Pt3In2 with Cu on 5 of 12 Pt sites and Pb on 2 of 8 In sites by r2SCAN meta-GGA (remark: it fails the test of stability) -> volume change on forming from the elements -3.39 %, heat of formation -0.316 eV/atom, energy above competing phases 0.081 eV/atom
Bi-doped Ni3In (Bi on 3/6 In sites) by r2SCAN meta-GGA (remark: it fails the test of stability) -> volume change on forming from the elements -17.3 %, heat of formation 0.0684 eV/atom, energy above competing phases 0.12 eV/atom